With HSE06 hybrid DFT, we obtain for Re2La3O10 (space group C2/m, No. 12) a theoretical minimum direct energy gap of 1.42 eV.

Calculations on Mn4Zr3Ge4 (space group Immm, No. 71) with r2SCAN meta-GGA yield a magnetic moment per atom of 0.0 Bohr magnetons per atom.

Calculations on a (110) film of TiW2Mn (about 9 Å thick) with DFT (PBEsol) yield a theoretical bandgap of 0.0 eV.

With DFT (PBEsol), we obtain for PdNiSr2 (space group P6_3/mmc, No. 194) a B_0 of 27 GPa.

Calculations on InB4NAs4 (space group R3m, No. 160) (under biaxial strain of -1.2% in the (10-10) plane) with HSE06 hybrid DFT yield a theoretical E_g^dir of 1.058 eV, a strain-induced change in total energy of 4.465 meV/atom and an average in-plane normal stress (+ tensile, − compressive) of -4.324 GPa.

With r2SCAN meta-GGA, we obtain for Ga4Fe5Cd3S16 (space group P1, No. 1) a mass density of 3.76 g/cm^3, a decomposition energy (negative if stable) of 28 meV/atom and a cohesive energy (E_coh) of 3.73 eV per atom.

With r²SCAN+U, we obtain for FeAg2TeO6 (space group P2_1/c, No. 14) a plasma frequency ω_p of 0.89 eV, an rms electron group velocity at E_F of 1.63 ×10⁵ m/s, a resistivity–mean free path product (ρλ) of 108 ×10⁻¹⁶ Ω m², a min. plasma freq. of 0.40 eV, a maximum plasma frequency of 1.42 eV and a ρλ product along the best axis of 45.6 ×10⁻¹⁶ Ω m².

Calculations on Na2C2O4N8·3H2O (space group C2, No. 5) with r2SCAN meta-GGA yield an elastic stiffness C46 of -3.1 GPa.

Calculations on InBi3S6 (space group Cmc2_1, No. 36) with r²SCAN+SOC yield a valence-band spin splitting of 21 meV and a SOC-induced conduction-band spin splitting of 640 meV.

With r²SCAN+rVV10, we obtain for Fr2CuAsCl6 (space group Fm-3m) an average Bader volume of Fr of 36.6 Å3, an average Bader volume of Cu of 12.2 Å3, an average Bader volume of As of 15.0 Å3 and an average Bader volume of Cl of 26.8 Å3.

Calculations on Nb2Zr3Ge3 (space group P6_3/mcm, No. 193) with r2SCAN meta-GGA yield an elastic stiffness C11 of 256 GPa, an elastic stiffness C12 of 141 GPa, an elastic stiffness C13 of 51.9 GPa, an elastic stiffness C33 of 330 GPa and an elastic stiffness C44 of 65.1 GPa.

With DFT (PBEsol), we obtain for SbInF6 (space group R-3, No. 148) a B_0 of 8 GPa.

Calculations on Ca2ZnAsP (space group Cmc21) with r2SCAN meta-GGA yield a low-frequency dielectric constant of 16.

With r2SCAN meta-GGA, we obtain for the (110) face of CoLaGe (space group I4_1md, No. 109) a surface energy of 1.1 J m⁻².

With r²SCAN+SOC, we obtain for C2H8Br3CdN (space group P2_1/c, No. 14) a valence-band spin splitting of 0.00 meV, a VB spin-splitting coefficient α of 0.00 eV Å, a SOC-induced conduction-band spin splitting of 0.00 meV and a spin-splitting coefficient α_CB of 0.00 eV Å.

With r2SCAN meta-GGA, we obtain for TlSbF4 (space group P2_1/c, No. 14) an average on-site force constant of Tl of 29 N/m, an average on-site force constant of Sb of 310 N/m and an average on-site force constant of F of 89 N/m.